Simulation summary

compound & space group & system & theory & result \\
\hline
BaSr2S3 & #164 & - & HSE06 & calculated band gap 3.27 eV \\
DyRh3B2 & P6/mmm & (11-21) surface, ending in half a plane of Rh over DyRh2B2 & r²SCAN & work function 4.25 eV \\